{"formula": "W₂V₆Nb", "sg": "#2", "xc": "r²SCAN", "energy above hull [meV/atom]": 64, "cohesive energy [eV/atom]": 5.61, "states at Fermi level [per eV per atom]": 1.05, "unenhanced Sommerfeld coefficient [mJ/(mol K²)]": 22.23, "density [g/cm³]": 9.72, "formation energy with spin-orbit coupling [eV/atom]": -0.004}
{"formula": "ZnSc₅", "sg": "#12", "xc": "r²SCAN", "energy above hull [meV/atom]": 64, "cohesive energy [eV/atom]": 3.68, "states at Fermi level [per eV per atom]": 0.98, "unenhanced Sommerfeld coefficient [mJ/(mol K²)]": 13.86, "density [g/cm³]": 3.50}
{"formula": "Ni₃ScGe₂", "sg": "#191", "xc": "r²SCAN", "energy above hull [meV/atom]": 99, "cohesive energy [eV/atom]": 4.77, "states at Fermi level [per eV per atom]": 0.57, "unenhanced Sommerfeld coefficient [mJ/(mol K²)]": 8.04, "density [g/cm³]": 7.31}
{"formula": "Pt₉VTi₂", "sg": "#123", "xc": "r²SCAN", "energy above hull [meV/atom]": 0.0, "cohesive energy [eV/atom]": 6.22, "states at Fermi level [per eV per atom]": 0.43, "unenhanced Sommerfeld coefficient [mJ/(mol K²)]": 12.2, "density [g/cm³]": 17.54, "formation energy with spin-orbit coupling [eV/atom]": -0.769}
{"formula": "PtIrHfMg", "sg": "#216", "xc": "r²SCAN", "energy above hull [meV/atom]": 47, "cohesive energy [eV/atom]": 6.16, "states at Fermi level [per eV per atom]": 0.44, "unenhanced Sommerfeld coefficient [mJ/(mol K²)]": 4.12, "density [g/cm³]": 14.83, "formation energy with spin-orbit coupling [eV/atom]": -0.923}
{"formula": "ZnCu₂Y₂", "sg": "#127", "xc": "r²SCAN", "energy above hull [meV/atom]": 51, "cohesive energy [eV/atom]": 3.76, "states at Fermi level [per eV per atom]": 0.86, "unenhanced Sommerfeld coefficient [mJ/(mol K²)]": 10.15, "density [g/cm³]": 6.15}
{"formula": "Pt₃Sb", "sg": "#65", "xc": "r²SCAN", "energy above hull [meV/atom]": 122, "cohesive energy [eV/atom]": 5.04, "states at Fermi level [per eV per atom]": 0.60, "unenhanced Sommerfeld coefficient [mJ/(mol K²)]": 5.68, "density [g/cm³]": 17.29, "formation energy with spin-orbit coupling [eV/atom]": -0.100}
{"formula": "Sn₂Ga₃In₂", "sg": "#2", "xc": "r²SCAN", "energy above hull [meV/atom]": 86, "cohesive energy [eV/atom]": 2.75, "states at Fermi level [per eV per atom]": 0.34, "unenhanced Sommerfeld coefficient [mJ/(mol K²)]": 5.60, "density [g/cm³]": 6.58, "formation energy with spin-orbit coupling [eV/atom]": 0.086}
{"formula": "MoW", "sg": "#67", "xc": "r²SCAN", "energy above hull [meV/atom]": 10, "cohesive energy [eV/atom]": 6.80, "states at Fermi level [per eV per atom]": 0.46, "unenhanced Sommerfeld coefficient [mJ/(mol K²)]": 2.16, "density [g/cm³]": 14.72, "formation energy with spin-orbit coupling [eV/atom]": 0.008}
{"formula": "SrNiPdAs2", "sg": "I-4m2", "xc": "r²SCAN", "energy above hull [meV/atom]": 54, "cohesive energy [eV/atom]": 3.99, "states at Fermi level [per eV per atom]": 0.45, "unenhanced Sommerfeld coefficient [mJ/(mol K²)]": 5.30, "density [g/cm³]": 7.10}
{"formula": "EuCe₂K₃O₆", "sg": "#12", "xc": "r²SCAN+U", "energy above hull [meV/atom]": 0.0, "states at Fermi level [per eV per atom]": 1.01, "unenhanced Sommerfeld coefficient [mJ/(mol K²)]": 28.7, "density [g/cm³]": 5.08}
{"formula": "BiAmRu2O7", "sg": "Imma", "xc": "r²SCAN", "energy above hull [meV/atom]": 9, "cohesive energy [eV/atom]": 5.06, "states at Fermi level [per eV per atom]": 0.29, "unenhanced Sommerfeld coefficient [mJ/(mol K²)]": 7.6, "density [g/cm³]": 9.26, "formation energy with spin-orbit coupling [eV/atom]": -1.669}
{"formula": "U₂PaNa₃Te₆", "sg": "#12", "xc": "r²SCAN+rVV10", "energy above hull [meV/atom]": 8, "cohesive energy [eV/atom]": 4.23, "states at Fermi level [per eV per atom]": 0.27, "unenhanced Sommerfeld coefficient [mJ/(mol K²)]": 7.6, "density [g/cm³]": 6.69, "formation energy with spin-orbit coupling [eV/atom]": -1.103}
{"formula": "In₂Pd₂Ba₇", "sg": "#65", "xc": "r²SCAN", "energy above hull [meV/atom]": 79, "cohesive energy [eV/atom]": 2.88, "states at Fermi level [per eV per atom]": 0.90, "unenhanced Sommerfeld coefficient [mJ/(mol K²)]": 23.3, "density [g/cm³]": 5.00}
{"formula": "La₂AsIBr", "sg": "#156", "xc": "r²SCAN+rVV10", "energy above hull [meV/atom]": 1, "cohesive energy [eV/atom]": 4.82, "states at Fermi level [per eV per atom]": 0.35, "unenhanced Sommerfeld coefficient [mJ/(mol K²)]": 4.10, "density [g/cm³]": 5.41, "formation energy with spin-orbit coupling [eV/atom]": -1.926}
{"formula": "Ni3Pd12Zn", "sg": "P4/mmm", "xc": "r²SCAN", "energy above hull [meV/atom]": 49, "cohesive energy [eV/atom]": 4.10, "states at Fermi level [per eV per atom]": 1.20, "unenhanced Sommerfeld coefficient [mJ/(mol K²)]": 45.3, "density [g/cm³]": 11.14}
{"formula": "CaPt4Zn8", "sg": "I4/mmm", "xc": "r²SCAN", "energy above hull [meV/atom]": 37, "cohesive energy [eV/atom]": 3.37, "states at Fermi level [per eV per atom]": 0.33, "unenhanced Sommerfeld coefficient [mJ/(mol K²)]": 10.3, "density [g/cm³]": 10.78, "formation energy with spin-orbit coupling [eV/atom]": -0.535}
{"formula": "Zr₈C₃N₃S₂", "sg": "#164", "xc": "r²SCAN", "energy above hull [meV/atom]": 82, "cohesive energy [eV/atom]": 7.11, "states at Fermi level [per eV per atom]": 0.27, "unenhanced Sommerfeld coefficient [mJ/(mol K²)]": 10.1, "density [g/cm³]": 6.52}
{"formula": "Co₂Zr₈N", "sg": "#12", "xc": "r²SCAN", "energy above hull [meV/atom]": 30, "cohesive energy [eV/atom]": 5.90, "states at Fermi level [per eV per atom]": 0.99, "unenhanced Sommerfeld coefficient [mJ/(mol K²)]": 25.6, "density [g/cm³]": 6.89}
{"formula": "Co₅Fe₂SiB₂", "sg": "#127", "xc": "r²SCAN", "energy above hull [meV/atom]": 45, "cohesive energy [eV/atom]": 5.28, "states at Fermi level [per eV per atom]": 0.27, "unenhanced Sommerfeld coefficient [mJ/(mol K²)]": 6.3, "density [g/cm³]": 7.73}
{"formula": "VCr5Si2", "sg": "P-4m2", "xc": "r²SCAN", "energy above hull [meV/atom]": 10, "cohesive energy [eV/atom]": 4.17, "states at Fermi level [per eV per atom]": 0.55, "unenhanced Sommerfeld coefficient [mJ/(mol K²)]": 10.40, "density [g/cm³]": 6.59}
{"formula": "AgPt₆Nb", "sg": "#123", "xc": "r²SCAN", "energy above hull [meV/atom]": 0.0, "cohesive energy [eV/atom]": 5.85, "states at Fermi level [per eV per atom]": 0.77, "unenhanced Sommerfeld coefficient [mJ/(mol K²)]": 14.40, "density [g/cm³]": 18.22, "formation energy with spin-orbit coupling [eV/atom]": -0.405}
{"formula": "Cu₅BaAs₃", "sg": "#63", "xc": "r²SCAN", "energy above hull [meV/atom]": 8, "cohesive energy [eV/atom]": 3.71, "states at Fermi level [per eV per atom]": 0.36, "unenhanced Sommerfeld coefficient [mJ/(mol K²)]": 7.65, "density [g/cm³]": 7.29}
{"formula": "Mg4NiCu3", "sg": "P4/mmm", "xc": "r²SCAN", "energy above hull [meV/atom]": 60, "cohesive energy [eV/atom]": 2.96, "states at Fermi level [per eV per atom]": 0.34, "unenhanced Sommerfeld coefficient [mJ/(mol K²)]": 6.40, "density [g/cm³]": 4.86}